PBEsol gives Mg3PBr3 [No. 6] a unit cell volume of 206.1 Å³ and a number of formula units Z of 1.
PET-OMat-S+D3(BJ) (machine-learned potential) gives AlB3N4 [No. 44] a unit-cell volume of 169.8 Å³, a number of formula units Z of 2 and a volume per atom of 10.62 Å³.
PET-MAD-S 1.6 (machine-learned potential) predicts that CaLaGaSi [Amm2] has a unit cell volume (Z = 2) of 208.4 Å³ and a volume per atom of 26.05 Å³.
PBEsol predicts that Mn2SnPb3 [No. 42] has a cell volume V of 512.1 Å³ and a number of atoms in the cell of 24.